Within PET-MAD-S 1.6 (machine-learned potential), NiSi (nickel silicide) (P4/mmm) is found to have a unit cell volume (Z = 1) of 21.88 Å³ and a volume per atom of 10.94 Å³. YCuW2O8 (yttrium copper tungsten oxide) (P-1) was studied in PET-OMat-S (machine-learned potential), where its cell volume (Z = 1) equals 162.0 Å³. Within r2SCAN meta-GGA, YBiO2S (P3m1) is found to have a unit cell volume (Z = 1) of 87.39 Å³. W5NiIr4 (P4/m) was studied in r2SCAN meta-GGA, where its unit cell volume equals 145.4 Å³ and its number of formula units Z equals 1. Within r2SCAN meta-GGA, Rb3AgO2 (Ibam) is found to have a unit-cell volume of 573.8 Å³ and a number of formula units Z of 4. cubic CsCdCl3 (Pm-3m) was studied in WC, where its unit-cell volume (Z = 1) equals 140.5 Å³. PbGe2F6 (C2/m) was studied in DFT (PBEsol), where its unit-cell volume (18 atoms) equals 305.1 Å³. Within TM, OsRuRh8 (P2/m) is found to have a volume of the unit cell (Z = 1) of 137.2 Å³. Within DFT (PBEsol), Au4AgAl (C2/m) is found to have a unit cell volume of 198.6 Å³, a number of formula units Z of 2 and a volume per atom of 16.55 Å³. Within PBE0, Y3BO6 (Cmc21) is found to have a unit cell volume (Z = 4) of 484.4 Å³. Within r2SCAN meta-GGA, the Ta-Nb-Ni-Cu compound TaNbNi4Cu2 (Pmm2) is found to have a unit-cell volume of 98.98 Å³ and a number of formula units Z of 1. Within r2SCAN meta-GGA, Ge2ON2 (Pmma) is found to have a cell volume (Z = 2) of 141.9 Å³ and a volume per atom of 14.19 Å³. VFeB8 (P2/m) was studied in DFT (PBE), where its conventional cell volume (10 atoms) equals 74.70 Å³ and its volume per atom equals 7.470 Å³. Within r2SCAN meta-GGA, wurtzite AlSb is found to have a cell volume V of 118.2 Å³ and a number of atoms in the cell of 4. Sr2BiRuO6 (strontium bismuth ruthenium oxide) (C2/m) was studied in r2SCAN+rVV10, where its cell volume (20 atoms) equals 283.2 Å³ and its volume per atom equals 14.16 Å³. Within MACE-MPA-0 (machine-learned potential), the Rh-Pt-Ni compound RhPtNi2 (I-4m2) is found to have a unit cell volume (Z = 2) of 105.1 Å³. Within SevenNet-l3i5 (machine-learned potential), alpha-NiS (P63/mmc) is found to have a cell volume V (Z = 2) of 53.22 Å³ and a volume per atom of 13.30 Å³. ZrTi3Si4 (Pmmm) was studied in DFT (PBEsol), where its cell volume equals 120.0 Å³, its number of formula units Z equals 1 and its volume per atom equals 14.99 Å³. Within PW91, C15 HfZn2 (Fd-3m) is found to have a unit cell volume (24 atoms) of 396.5 Å³. Sc5GeS5 (C2/m) was studied in r2SCAN+D3(BJ)-ATM, where its unit-cell volume equals 430.8 Å³ and its number of atoms in the cell equals 22. Within rev-vdW-DF2, 3R-MoTe2 (R3m) is found to have a unit cell volume (hexagonal axes) of 229.4 Å³, a number of atoms in the cell of 9 and a volume per atom of 25.49 Å³. Within DFT (PBEsol), In3GaAlSb5 (R3m) is found to have a unit cell volume (hexagonal axes) of 968.3 Å³ and a number of formula units Z of 3. Fe3Si2 (iron silicide) (Pnma) was studied in r2SCAN meta-GGA, where its cell volume (20 atoms) equals 246.6 Å³ and its volume per atom equals 12.33 Å³. SrGaSb (strontium gallium antimonide) (P3m1) was studied in optB86b-vdW, where its unit cell volume equals 87.61 Å³ and its number of formula units Z equals 1.